- clinopyroxene zinc metasilicate: ensemble Monte Carlo (on r2SCAN's valleys corrected by HSE06) (remark: still rising where the simulation ends) maximum electron drift velocity 2.38 10⁷ cm/s
- defect chalcopyrite HgAl2S4, bands: hse06, direction: fastest, kelvin: 300, field: 100, length: 50, screening: 0.0225: ensemble Monte Carlo (on r2SCAN's valleys corrected by HSE06, with an input set by hand) (remark: with an input chosen by hand) maximum electron drift velocity 1.33 10⁷ cm/s, field required for 90% of maximum electron velocity 29 kV/cm, relative decrease in electron velocity between the peak-velocity field and twice that field 17 %, electron vd (100 kV/cm) 1.06 10⁷ cm/s, electron ⟨E⟩ at 100 kV/cm 0.400 eV, mean electron velocity over the first 50 nm of travel (E = 100 kV/cm) 2.00 10⁷ cm/s
- ordered Mg0.5Cd0.5SnAs2 [I-4], bands: hse06, direction: fastest, kelvin: 300, field: 100, length: 50, height: 0.42: ensemble Monte Carlo (on r2SCAN's valleys corrected by HSE06, with an input set by hand) (remark: with an input chosen by hand) maximum electron drift velocity 2.04 10⁷ cm/s, field required for 90% of maximum electron velocity 2.9 kV/cm, electric field at peak electron drift velocity 4.0 kV/cm, relative decrease in electron velocity between the peak-velocity field and twice that field 36 %, electron vd (100 kV/cm) 0.53 10⁷ cm/s, electron ⟨E⟩ at 100 kV/cm 0.678 eV